First-principles data

Calculations on Mg2Ag5Au [Pbam] with DFT (r2SCAN) yield an absorption cross section per particle volume (C$_{abs}$/V) for a small sphere immersed in water, 400 to 700 nm of 28 μm²/μm³ and an absorption cross section per particle volume (C$_{abs}$/V) for a small sphere immersed in water, 700 to 1350 nm of 0.73 μm²/μm³.
With DFT (r2SCAN), we obtain for ZnRu2O6 [P321] a saturation magnetic polarisation J$_s$ of 0.001 T and a degree of spin polarisation at the Fermi energy of -4 %.